First-principles data

tetragonal ScZrTi2P2 in I4mm, no. 107
functional: HSE06
elastic constant C33: 296.6 GPa
elastic constant C44: 105.7 GPa
Poisson's ratio (Hill average): 0.238
longitudinal speed of sound in a polycrystal: 7.373 km/s
transverse speed of sound in a polycrystal: 4.322 km/s
elastic Debye temperature: 562.1 K

orthorhombic Zr3Se4 in Cmmm, no. 65
functional: r²SCAN+rVV10
ratio of the second-greatest to the greatest of the three principal plasma energies: 0.75
share of sunlight that a flat surface absorbs: 44 %
transmittance of daylight through a film 10 nm thick: 65 %
plasmonic quality −ε1/ε2 at 633 nm: 0.89
reflectance at 633 nm: 55 %
contrast of the reflectance between polarisations at 633 nm: 14 points

ScInSe2 in R-3m, carriers: both
functional: HSE06 with spin-orbit coupling where it matters, at 300 K
density-of-states mass of the electrons in HSE06: 1.92 mₑ
density-of-states mass of the holes in HSE06: 0.24 mₑ

trigonal AlB5N6 in P3m1, no. 156, -2.4% biaxial strain parallel to (10-10)
functional: r2SCAN
lattice constant c: 12.83 Å
density: 3.587 g/cm³
mean distance to the nearest neighbour: 1.545 Å
shortest distance from N to its first shell of neighbours: 1.498 Å
longest distance from N to its first shell of neighbours: 1.624 Å
strain normal to the (10-10) plane: 0.757 %

tetragonal FeIr2Al3 in P4/mmm, no. 123
functional: r2SCAN
volume: 12.7 Å³ per atom

orthorhombic Y2Fe4Si3Ge in Amm2, no. 38, +1.2% biaxial strain parallel to (001)
functional: r2SCAN
remark: without LO-TO splitting
highest zone-center phonon: 423 cm⁻¹

Cu2AlBSe4 in I-4, (103) surface
functional: r2SCAN
surface energy: 0.52 J/m²

tetragonal Al2MoO6 in P4_2/mnm, no. 136, fluorine substituting for oxygen (F_O), defect at 4f (0.3, 0.3, 0), synthesis conditions under which it forms most readily
functional: r²SCAN with HSE06 band edges
remark: further charges may be stable; Its formation energy is below zero at every Fermi level, so either the crystal takes up this defect in bulk, or a competing phase that would limit it isn't listed
formation energy with Fermi level in mid gap: -0.93 eV